Computed values

Calculations on GaInMg₂Ag₄ (P4/mmm) with GGA-PBEsol yield a formation energy of -0.18 eV per atom.
With r²SCAN+rVV10, we obtain for Zr₃Sc₂S₅ (P-6m2) a formation energy of -1.96 eV per atom.
Calculations on MoAgRbCl₆ (P312) with r²SCAN+U+rVV10 yield a formation energy of -1.23 eV per atom.
Calculations on TiNbPd4Al2 (P-6m2) (1 + 1 superlattice) with TPSS (remark: doubtful: it includes the strain energy of another functional's geometry) yield a formation energy of -0.54 eV per atom.
With r²SCAN, we obtain for W₅Nb (C2/m) a formation energy of -0.04 eV per atom.
Calculations on PdCu₂CsCl₈ (C2/m) with r²SCAN+rVV10 yield a formation energy of -0.97 eV per atom.
Calculations on Ni₈Hf (I4/mmm) with MACE-MPA-0 (machine-learned potential) yield a formation energy of -0.19 eV per atom.
With r²SCAN, we obtain for VHfO₄ (I-4m2) a formation energy of -3.18 eV per atom.
With r²SCAN, we obtain for vacancy-ordered double perovskite Rb₂TeBr₆ (Fm-3m) a formation energy of -1.18 eV per atom.
With r²SCAN+D4, we obtain for LiGa₃GeBiSb (P3m1) a formation energy of -0.18 eV per atom.
With r²SCAN, we obtain for ZrPtAuIn (F-43m) a formation energy of -0.72 eV per atom.
Calculations on CrTl₃Rb₃Br₈ (C2/m) with r²SCAN+U+rVV10 yield a formation energy of -1.32 eV per atom.